Calculations on ordered Hg0.2Zn0.8Te [P3m1, #156] with MACE-MPA-0 (machine-learned potential) yield a cell volume V (20 atoms) of 624.2 Å³.
With HSE06+D3, we obtain for BTe [Fmm2] a cell volume V (16 atoms) of 339.8 Å³.
With r²SCAN, we obtain for CsAgF5 [P4/mmm, #123] a cell volume V (Z = 1) of 141.5 Å³.
Calculations on NaZr2SbTe2 [R-3m, #166] with MACE-MPA-0 (machine-learned potential) yield a cell volume V (hexagonal axes) of 495.9 Å³ and a number of atoms in the cell of 18.
With r²SCAN, we obtain for Mg3Ni2Si [Fd-3m, #227] a cell volume V (96 atoms) of 1417 Å³.
With CHGNet 0.3.0 (machine-learned potential), we obtain for SnSi3Ge4 [Amm2, #38] a cell volume V of 381.4 Å³ and a number of formula units Z of 2.
Calculations on Ra2ScAsO6 [Fm-3m] with r²SCAN yield a cell volume V (40 atoms) of 537.6 Å³.
With PET-OMat-S (machine-learned potential), we obtain for AgSn3 [P-6m2, #187] a cell volume V of 101.3 Å³ and a number of atoms in the cell of 4.
With GGA-PBEsol, we obtain for ordered PbS0.5Se0.5 [Pmmn, #59] a cell volume V (8 atoms) of 215.7 Å³.
With GGA-PBEsol, we obtain for BaPdTe [F-43m, #216] a cell volume V of 348.8 Å³, a number of atoms in the cell of 12 and a volume per atom of 29.07 Å³.
Calculations on Li2InScSe3S [P1] with PET-MAD-S 1.6 (machine-learned potential) yield a cell volume V of 203.9 Å³, a number of atoms in the cell of 8 and a volume per atom of 25.49 Å³.
With GGA-PBEsol, we obtain for VNi2 [I4/mmm, #139] (remark: doubtful: it relaxed to a cell whose proportions differ from the given one's by over 8%) a cell volume V of 67.05 Å³ and a number of atoms in the cell of 6.
With r²SCAN, we obtain for MgMo3S4 [P1] a cell volume V (16 atoms) of 289.0 Å³.
With r²SCAN, we obtain for CdSbAs [P3m1] a cell volume V (Z = 1) of 74.95 Å³.
Calculations on YHfSb [I4/mmm] with r2SCAN+rVV10 yield a cell volume V (12 atoms) of 296.6 Å³ and a volume per atom of 24.72 Å³.
With EAM (force field), we obtain for AgAl4 [I4/m, #87] a cell volume V (Z = 2) of 166.9 Å³.
With r²SCAN, we obtain for PtO2 [Fd-3m, #227] a cell volume V of 668.6 Å³ and a number of atoms in the cell of 48.
With MACE-MPA-0 (machine-learned potential), we obtain for MgPb3Se2Te2 [Cmmm, #65] a cell volume V of 491.9 Å³ and a number of atoms in the cell of 16.
Calculations on SrCu4Si2 [I4/mcm, #140] with r²SCAN yield a cell volume V of 428.1 Å³ and a number of formula units Z of 4.
With PET-OMAD-S (machine-learned potential), we obtain for LaAu3As2 [C2/m, #12] a cell volume V of 502.5 Å³ and a number of atoms in the cell of 24.
With SevenNet-l3i5 (machine-learned potential), we obtain for ordered AgAl0.5Ga0.5Se2 [I-4, #82] a cell volume V (16 atoms) of 410.0 Å³.
Calculations on ordered Cd0.8Hg0.2Se0.2Te0.8 [R3m, #160] with Stillinger-Weber (force field) yield a cell volume V (hexagonal axes) of 977.9 Å³ and a number of atoms in the cell of 30.
With GGA-PBEsol, we obtain for Cd4La3LuPd8 [R-3m, #166] a cell volume V (hexagonal axes, 48 atoms) of 986.8 Å³.
With r²SCAN, we obtain for MgUB2O7 [Pbcm] a cell volume V of 566.3 Å³ and a number of atoms in the cell of 44.
With r²SCAN, we obtain for LaNiGa [Pnma, #62] a cell volume V of 235.0 Å³ and a number of formula units Z of 4.
Calculations on CaMg7O8 [P3m1, #156] with GGA-PBEsol yield a cell volume V (Z = 1) of 198.8 Å³ and a volume per atom of 12.43 Å³.
Calculations on ScIn3O6 [R3, #146] with GGA-PBE yield a cell volume V (hexagonal axes, 30 atoms) of 392.0 Å³ and a volume per atom of 13.07 Å³.
Calculations on Li2NiGa2 [R3m, #160] with r²SCAN yield a cell volume V (hexagonal axes, 15 atoms) of 193.8 Å³.
With r²SCAN, we obtain for CaY3Au4Li4 [Cm, #8] a cell volume V (Z = 2) of 500.6 Å³.
With DFT-LDA, we obtain for B1 GaN a cell volume V of 73.00 Å³ and a number of atoms in the cell of 8.
With r²SCAN, we obtain for AlAg [R-3m] a cell volume V (hexagonal axes) of 98.43 Å³ and a number of atoms in the cell of 6.
Calculations on Pt4NiPdSi3 [Pm, #6] with GGA-PBE yield a cell volume V (9 atoms) of 127.7 Å³.